Computed values

With r2SCAN+rVV10 with HSE06 band edges, we obtain for tetragonal CuGaSe2(101) with a tetragonal ZnGeP2(101) overlayer, fit 2 (remark: this method missed its lab check) a CBO (ZnGeP2 − CuGaSe2) of 0.62 eV. With r2SCAN+rVV10 with HSE06 band edges, we obtain for rhombohedral GeTe(11-20) with an orthorhombic GeS(001) overlayer a CBO (GeS − GeTe) of 0.661 eV. With HSE06 hybrid DFT, we obtain for F-43m GaAs(110) on F-43m BeTe(110) (remark: this method missed its lab check) a CBO (GaAs − BeTe) of -0.86 eV. Calculations on cubic AlP(110) with a tetragonal CuGaS2(110) overlayer with HSE06 hybrid DFT (remark: this method missed its lab check) yield a CBO (CuGaS2 − AlP) of 0.16 eV.